DFT results

UO2Br, sheet by PBEsol (remark: doubtful) → E_vac − EF 5.54 eV
NaCuSe in P63/mmc by r²SCAN → Hill shear modulus 24.01 GPa, VRH Young's modulus 60.98 GPa, elastic constant C11 128.2 GPa, elastic constant C12 56.33 GPa, elastic constant C13 16.86 GPa
Rb2MoS4 in Pnma, (001) surface, ending in Rb over 2 S by r²SCAN+rVV10 → azimuthally averaged tensile surface stress 0.1 N/m
RbScSnTe₃ in P2₁/m, monoclinic by r²SCAN+rVV10 → Vzz(Rb) -2.82 ×10²¹ V/m², asymmetry parameter η of the Rb EFG tensor 0.28, absolute value of eQV_zz/h at the rubidium nucleus 9.11 MHz, Rb NQR frequency ν_NQR (highest line) 4.62 MHz, Vzz(Sc) -0.67 ×10²¹ V/m², asymmetry parameter η of the Sc EFG tensor 0.62
C₁₄H₈Ag₂N₈ in P1̄, triclinic, holes in the valence band by HSE06 + spin-orbit coupling → peak thermoelectric power factor per relaxation time at 300 K 15 ×10¹⁰ W/(m K² s), peak thermoelectric power factor per relaxation time at 600 K 21 ×10¹⁰ W/(m K² s), peak thermoelectric power factor per relaxation time at 900 K 22 ×10¹⁰ W/(m K² s)
Ca₂LaNbO₆ in C2/m, monoclinic, in the Sr₂LaNbO₆ lattice by PBEsol → theoretical minimum direct band gap 3.122 eV
P63/mmc Ta2AlC(0001) on P63mc BeO(0001)A by r²SCAN+rVV10 (remark: this method failed a lab check: work of separation) → work of interfacial separation 2.85 J m⁻²
Sm₂Fe₂O₃Se₂ in I4/mmm, tetragonal by r²SCAN → bulk modulus B0 92 GPa
CsLiPu₂S₄ in Cmcm, orthorhombic by r²SCAN+rVV10 shifted to the HSE06 gap → photon energy at which the direct absorption coefficient reaches 10 μm⁻¹ 1.90 eV, direct absorption coefficient at 589 nm 12 per μm
MgS₂ in Pa3̄, cubic by r²SCAN → theoretical minimum direct band gap 2.92 eV
Ti₂Mn₃Au in P6₃/mmc, hexagonal by HSE06 → DOS near EF (about ±0.4 eV) 0.486 states/eV per atom
ordered GeTe₀.₇₅Se₀.₂₅ in R3m, rhombohedral, Ni substituting for Ge, Wyckoff position 9b at (0.16, 0.84, 0.33), most favourable chemical potential limit for the defect by r²SCAN+rVV10 with HSE06 band edges → defect formation energy at mid-gap 0.33 eV
C₁₈H₁₂Cl₂MnN₆ in P1̄, triclinic by r²SCAN+rVV10 → mean atoms-in-molecules (AIM) basin volume for Mn 12.8 Å3, mean atoms-in-molecules (AIM) basin volume for C 9.7 Å3, mean atoms-in-molecules (AIM) basin volume for N 15.0 Å3, mean atoms-in-molecules (AIM) basin volume for H 6.3 Å3, mean atoms-in-molecules (AIM) basin volume for Cl 36.7 Å3
ZrPdSn in F-43m by PET-MAD-S 1.6 (machine-learned potential) → minimum optical phonon frequency ω_min at the Γ point (imaginary modes negative) 174.0 cm^-1
monoclinic GaAlO3 in C2/m, Mg on Al's site by r²SCAN with HSE06 band edges (remark: further charges may be stable) → acceptor ionization energy (0/-) 1.30 eV, transition level ε(0/-) measured down from the CBM 3.84 eV
Y₂BiSbO₈ in Cmmm, orthorhombic by r²SCAN → theoretical band gap 0.92 eV
C₂H₁₀N₂O₁₂S₄Zn₃ in C2/c, monoclinic by r²SCAN+rVV10 → rms displacement of Zn along the a axis at 298 K 0.138 Å, rms displacement of Zn along the b axis at 298 K 0.120 Å, u_rms of Zn along c at 298 K 0.131 Å, rms displacement of C along the a axis at 298 K 0.135 Å, rms displacement of C along the b axis at 298 K 0.126 Å, u_rms of C along c at 298 K 0.123 Å
glassy hafnium lanthanum titanium oxide (Hf₀.₇₃La₀.₂₁Ti₀.₀₆O₁.₈₉₅) by r²SCAN+rVV10 (remark: a learned potential made the glass; this method failed its lab check; its conductivities tend to be low) → Allen–Feldman κ at 100 K 0.394 W/mK, Allen–Feldman κ at 150 K 0.540 W/mK, Allen–Feldman κ at 200 K 0.650 W/mK, Allen–Feldman κ at 250 K 0.730 W/mK, Allen–Feldman κ at 400 K 0.857 W/mK, Allen–Feldman κ at 500 K 0.896 W/mK
NaGaCl₃ in P2₁/m, monoclinic by r²SCAN+rVV10 → cell volume per atom 25.8 Å³/atom
Ni11Ir in P-62m, double counting: fixed, bands: r2scan, kelvin: 600 by r²SCAN+DMFT at 600 K with a fixed double counting → magnetic-ion contribution to the states at the poorer edge of the DMFT gap (0 if there is no gap or a wide band sets it) 0.00 %
AcOH in R3̄m, rhombohedral, neutral vacancy on the Ac sublattice, supercell size: 24 atoms by PBEsol → mean outward displacement of first-shell atoms from the defect site 0.369 Å, maximum host-atom displacement Δr_max 0.541 Å
glassy ZrSiO₄, La substituting for Zr, mean across sites by HSE06 (remark: this method missed its lab check; a learned potential made the glass) → vertical CTL (0 → -1) vs. VBM 3.34 eV, vertical transition level (0 → -1), depth below the conduction band minimum 2.22 eV, vertical CTL (-1 → 0) vs. VBM 0.14 eV, vertical transition level (-1 → 0), depth below the conduction band minimum 5.43 eV
Ba₆As₃Br₂Cl in P3̄m1, trigonal by r²SCAN+rVV10 → energy offset between the first and second valence bands 0.00 eV
Dy2CdS4 in Fd-3m, at 600 K by r²SCAN+rVV10 → cubic-to-harmonic force ratio in percent at classical thermal displacements 29, percentage share of four-phonon interactions in the scattering of heat-conducting phonons 20, percentage of lattice thermal conductivity from wave-like tunnelling 8